First-principles data

Q: What does r²SCAN give for Zr<sub>4</sub>GaGe<sub>7</sub> in I-4m2, #119?
A: The D<sub>calc</sub> is 7.20 g/cc, the ΔE vs. competing phases is -6 meV per atom, the cohesive energy E<sub>c</sub> is 5.03 eV atom⁻¹ and the D(E<sub>F</sub>) is 0.23 per eV per atom.

Q: What does r2SCAN+rVV10 give for a V<sub>2</sub>AlC(0001)/HgF<sub>2</sub>(111) junction (remark: this method failed a lab check: work of separation)?
A: The ideal work of separation is 4.46 J/m².

Task: estimate the r²SCAN result for In<sub>8</sub>Ga in I4/mmm, #139.
Answer: number of 4p electrons per gallium atom in filled states 1.7 and DOS-weighted average of E − E<sub>F</sub> over occupied Ga 4p states -3.47 eV

Q: What does r²SCAN give for ScMnCoSi<sub>2</sub> in P4/nmm, #129?
A: The bulk modulus B is 151 GPa.

Task: estimate the r²SCAN result for TlOF in Pnma.
Answer: formation energy per atom -1.40 eV atom⁻¹

Task: estimate the r2SCAN+rVV10 with HSE06 band edges result for the Al(110)/YFeO<sub>3</sub>(001) interface (remark: this method failed a lab check: a barrier's change between two metals on one substrate).
Answer: electron injection barrier 0.953 eV and hole injection barrier 2.68 eV

Q: What does r²SCAN give for K<sub>2</sub>NiSb<sub>2</sub> in Cmcm, #63?
A: The ε<sub>∞</sub> (r2SCAN) is 10.86.

Q: What does PET-OMAD-S (machine-learned potential) give for Si<sub>2</sub>CSn in Ama2, #40?
A: The elastic Debye temperature θ<sub>D</sub> is 334.0 K.

Task: estimate the r²SCAN result for Nb4CO2N in P4/mmm.
Answer: electronic density of states near the Fermi level (within about 0.4 eV) 0.494 states/eV per atom

Q: What does r²SCAN give for Sc<sub>6</sub>GaAl in P4/mmm, #123?
A: The λ at the reflectance dip is 390 nm and the dip reflectance is 38 %.

Task: estimate the r²SCAN result for Cu<sub>2</sub>Al<sub>2</sub>TeSe<sub>3</sub> in C2, #5.
Answer: zz component of the Cu electric-field-gradient tensor in its principal axis system 0.84 ×10²¹ V/m², η of the EFG at Cu 0.22, abs(C<sub>Q</sub>) for Cu 4.47 MHz, highest NQR transition frequency for Cu 2.25 MHz, zz component of the Al electric-field-gradient tensor in its principal axis system 0.158 ×10²¹ V/m² and η of the EFG at Al 0.91

Task: estimate the r²SCAN result for the 237Np Mössbauer effect in Cs<sub>2</sub>PtNpO<sub>6</sub> in I4/mmm, #139.
Answer: Np isomer shift relative to NpAl<sub>2</sub> -52 mm/s

Q: What does r2SCAN+U give for BaDyFe4O7 in P1?
A: The zz component of the Ba electric-field-gradient tensor in its principal axis system is -8.97 ×10²¹ V/m², the η of the EFG at Ba is 0.63, the abs(C<sub>Q</sub>) for Ba is 51.2 MHz and the highest NQR transition frequency for Ba is 27.2 MHz.

Task: estimate the r²SCAN result for cubic boron arsenide(211) in F-43m, #216 (remark: may be polar).
Answer: surface formation energy 1.91 J/m²

Q: What does r²SCAN give for N on O's site next to Zn on Ga's site in β-Ga2O3 in C2/m (remark: N_O–Zn_Ga(+6) is lower with its parts further apart; N_O–Zn_Ga(+6) may not be converged)?
A: The metastable (+6/+5) level relative to the valence band maximum is -0.31 eV.

Task: estimate the r2SCAN with HSE06 band edges result for N-site C in Al<sub>7</sub>BN<sub>8</sub> in Cm, #8 (at (0.42, 0, 0.67) on Wyckoff site 2a, growth optimized to form this defect) (remark: further charges may be stable).
Answer: E<sub>form</sub> at the VBM (q = +3) -1.27 eV, E<sub>form</sub> at the VBM (q = +2) -0.57 eV, E<sub>form</sub> at the VBM (q = +1) 0.72 eV, E<sub>form</sub> at the VBM (q = 0) 1.95 eV and E<sub>form</sub> at the VBM (q = -1) 4.00 eV

Task: estimate the LAK result for a neutral Al-on-As antisite defect (next to 2 Al and 2 Ga) in Ga<sub>3</sub>AlAs<sub>4</sub> in Pmm2, #25 (32-atom supercell) (remark: doubtful: the moment doesn't fit the electron count, so bands are partly filled on this k-mesh).
Answer: M<sub>tot</sub> per cell 0.889 μ_B and highest spin magnetic moment among all atomic sites 0.085 μ_B

Task: estimate the r2SCAN+rVV10 shifted to the HSE06 gap result for SrSnSe2 in Pmn21.
Answer: theoretical absorption threshold measured from the band-gap energy 0.03 eV, threshold energy for direct absorption of 10 per micrometer 1.65 eV, direct optical absorption coefficient α at λ = 589 nm 18 per μm and maximum theoretical PV efficiency for a 0.5-micrometer-thick absorber (direct absorption only) 30.2 %

Q: What does PBEsol give for Li<sub>4</sub>RaSb<sub>2</sub> in R-3m, #166?
A: The minimum optical phonon frequency ω<sub>min</sub> at the Γ point (imaginary modes negative) is 59.24 cm^-1.

Q: What does r²SCAN give for Nd<sub>2</sub>CdGe<sub>2</sub> in P4/mbm, #127?
A: The zz component of the Cd electric-field-gradient tensor in its principal axis system is -3.65 ×10²¹ V/m², the η of the EFG at Cd is 0.00, the zz component of the Ge electric-field-gradient tensor in its principal axis system is -11.2 ×10²¹ V/m², the η of the EFG at Ge is 0.31, the abs(C<sub>Q</sub>) for Ge is 53.3 MHz and the highest NQR transition frequency for Ge is 8.81 MHz.

Task: estimate the r2SCAN+rVV10 result for MnInGaS<sub>4</sub> in R3m, #160.
Answer: plasma frequency ω<sub>p</sub> 0.91 eV, rms band velocity at the Fermi level 2.02 ×10⁵ m/s, figure of merit ρ<sub>0λ</sub> 152 ×10⁻¹⁶ Ω m², ħω_p,min 0.37 eV, maximum plasma frequency 1.08 eV and ρ × λ (best axis) 106 ×10⁻¹⁶ Ω m²

Task: estimate the r²SCAN result for BaCaCuO3 in C2/m.
Answer: energy above hull (E<sub>hull</sub>) 39 meV per atom, cohesive energy E<sub>c</sub> 5.03 eV atom⁻¹ and D<sub>calc</sub> 5.48 g/cc

Q: What does r²SCAN give for V4Mo2Ga3C3 in C2/c?
A: The average volume of vanadium atoms by Bader partitioning is 9.4 Å³, the average volume of molybdenum atoms by Bader partitioning is 13.9 Å³, the average volume of gallium atoms by Bader partitioning is 17.2 Å³ and the average volume of carbon atoms by Bader partitioning is 10.0 Å³.

Task: estimate the r2SCAN with HSE06 band edges result for Li at an interstitial site in beta-boron oxide in Cmc2<sub>1</sub>, #36 (at the chemical potential limit most favorable to the defect) (remark: further charges may be stable).
Answer: formation energy for E<sub>F</sub> in the middle of the band gap 2.06 eV